Computed values

Co3InN (space group Pm-3m)
functional: r2SCAN meta-GGA
total spin moment: 3.35 μB per formula unit

CoPO4 (space group Pnma)
functional: PBE+U
total spin moment: 0.00 μB per formula unit

Co1 La2 Pt6 Rh3 (space group C2/m)
functional: r2SCAN meta-GGA
remark: not the ground state
total spin moment: 1.96 μB per formula unit

As1 In1 O3 (space group Pnma)
functional: r2SCAN meta-GGA
total spin moment: 0.00 μB per formula unit

La2 N3 Ti1 (space group Immm)
functional: r2SCAN meta-GGA
total spin moment: 0.00 μB per formula unit

Fe4 W1 (space group Fmmm)
functional: r2SCAN+rVV10
remark: other calculations of this phase find no net moment
total spin moment: 8.99 μB per formula unit

Cu3 F12 K2 Sr1 (space group R-3m)
functional: r2SCAN meta-GGA
total spin moment: 0.00 μB per formula unit

lautite (CuAsS) (space group Pnma)
functional: r2SCAN meta-GGA
total spin moment: 0.00 μB per formula unit